Ge7C (space group Pmm2) / HSE06 / computed E_gap: 0.00 eV
(101)-oriented Sc4TiIn5 surface (space group P4/mmm), 9.3 Å thick layer / r2SCAN+rVV10 (remark: doubtful) / computed E_gap: 0.00 eV
In3AlP2Sb2 (space group Pm) / PBEsol / computed E_gap: 0.00 eV
Co5Ru4Ni (space group P3m1) / MS-B86bl / computed E_gap: 0.00 eV
CaWO4 (space group P2/c) / GW (G0W0 from HSE06) / computed E_gap: 6.00 eV
Ca2MgSb2 (space group Cmc21) / HSE06 / computed E_gap: 1.01 eV
InAl4PAs4 (space group R3m) / HSE06 / computed E_gap: 1.51 eV
LiSrGdTe3 (space group Cmcm) / HSE06 / computed E_gap: 1.57 eV